Simulation summary

| formula | space group | method | result |
|---|---|---|---|
| Li2CoGeO4 | Pc | r2SCAN+U | hull distance 0.0 meV atom⁻¹; ρ 4.00 g/cm^3 |
| Gd5O4(SeO3)2Cl3 | C2/m, #12 | r2SCAN | hull distance 0.0 meV atom⁻¹; cohesive energy Ec 5.65 eV atom⁻¹; ρ 6.00 g/cm^3 |
| Mn3Cr3O8 | C2/m | r2SCAN+U | hull distance 9 meV atom⁻¹; ρ 4.90 g/cm^3 |
| RbTlClF | P3m1 | r2SCAN+rVV10 | hull distance 68 meV atom⁻¹; cohesive energy Ec 3.36 eV atom⁻¹; ρ 5.42 g/cm^3; formation energy with SOC -1.973 eV atom⁻¹ |
| Sr2CoRuO6 | C2/m, #12 | r2SCAN+U | hull distance 0.0 meV atom⁻¹; ρ 5.98 g/cm^3 |
| Zn2Sn2Sb3P | C2, #5 | r2SCAN+rVV10 | hull distance 21 meV atom⁻¹; cohesive energy Ec 2.89 eV atom⁻¹; ρ 5.54 g/cm^3; formation energy with SOC -0.107 eV atom⁻¹ |
| CsAgAc2F8 | P2/m | r2SCAN | hull distance 89 meV atom⁻¹; cohesive energy Ec 5.12 eV atom⁻¹; ρ 5.97 g/cm^3; formation energy with SOC -3.643 eV atom⁻¹ |
| CsNbV2O8 | P21/m, #11 | r2SCAN | hull distance 0.0 meV atom⁻¹; cohesive energy Ec 5.94 eV atom⁻¹; ρ 3.68 g/cm^3 |
| Hf2Pt2GaBi | I-42d, #122 | r2SCAN | hull distance 9 meV atom⁻¹; cohesive energy Ec 5.79 eV atom⁻¹; ρ 13.5 g/cm^3; formation energy with SOC -0.896 eV atom⁻¹ |
| C18H14BrNO2 | P-1, #2 | r2SCAN+rVV10 | hull distance 271 meV atom⁻¹; cohesive energy Ec 5.16 eV atom⁻¹; ρ 1.64 g/cm^3 |
| bodieite (Bi2(SO4)(TeO3)2) | - | r2SCAN | hull distance 0.0 meV atom⁻¹; cohesive energy Ec 4.04 eV atom⁻¹; ρ 6.41 g/cm^3; formation energy with SOC -1.263 eV atom⁻¹ |
| Cs2AgBiCl6 double perovskite | Fm-3m | r2SCAN+rVV10 | hull distance 0.0 meV atom⁻¹; cohesive energy Ec 3.16 eV atom⁻¹; ρ 4.29 g/cm^3; formation energy with SOC -1.609 eV atom⁻¹ |
| pyrochlore yttrium hafnate | Fd-3m, #227 | r2SCAN | hull distance 34 meV atom⁻¹; cohesive energy Ec 7.55 eV atom⁻¹; ρ 7.51 g/cm^3; formation energy with SOC -3.833 eV atom⁻¹ |
| KTlGeS3 | C2/m | r2SCAN+rVV10 | hull distance 0.0 meV atom⁻¹; cohesive energy Ec 3.57 eV atom⁻¹; ρ 4.21 g/cm^3; formation energy with SOC -0.781 eV atom⁻¹ |
| KLaCdCl6 | P-31c | r2SCAN+rVV10 | hull distance 82 meV atom⁻¹; cohesive energy Ec 3.80 eV atom⁻¹; ρ 3.00 g/cm^3 |
| K2ScPuTe4 | P2/m, #10 | r2SCAN+rVV10 | hull distance 12 meV atom⁻¹; cohesive energy Ec 3.93 eV atom⁻¹; ρ 5.30 g/cm^3; formation energy with SOC -1.441 eV atom⁻¹ |
| C13H16O3 | P21, #4 | r2SCAN+rVV10 | hull distance 172 meV atom⁻¹; cohesive energy Ec 4.80 eV atom⁻¹; ρ 1.37 g/cm^3 |
| K3CdIn3Br8 | R-3m | r2SCAN+rVV10 | hull distance 59 meV atom⁻¹; cohesive energy Ec 2.84 eV atom⁻¹; ρ 3.66 g/cm^3 |
| Ba4YU3O12 | C2/m | r2SCAN+U | hull distance 17 meV atom⁻¹; ρ 7.51 g/cm^3 |
| W2O2(PO4)(P2O7) | P21/c, #14 | r2SCAN+U | hull distance 4 meV atom⁻¹; ρ 3.95 g/cm^3 |
| Gd2O2ICl | P4mm, #99 | r2SCAN+rVV10 | hull distance 25 meV atom⁻¹; cohesive energy Ec 6.05 eV atom⁻¹; ρ 6.79 g/cm^3; formation energy with SOC -3.200 eV atom⁻¹ |
| InCmBr6 | C2, #5 | r2SCAN+rVV10 | hull distance 41 meV atom⁻¹; cohesive energy Ec 3.45 eV atom⁻¹; ρ 5.24 g/cm^3; total moment μ_tot 7 μB per formula unit; formation energy with SOC -1.478 eV atom⁻¹ |
| Cs2Tl3Cl5 | C2/m, #12 | r2SCAN+rVV10 | hull distance 52 meV atom⁻¹; cohesive energy Ec 3.13 eV atom⁻¹; ρ 4.92 g/cm^3; formation energy with SOC -1.561 eV atom⁻¹ |
| CaWF5 | C2/c, #15 | r2SCAN+U | hull distance 49 meV atom⁻¹; ρ 4.74 g/cm^3 |